With DFT (r2SCAN), we obtain for Ac2TiN3H [Immm] a mean atomic volume of 14.9 A^3/atom.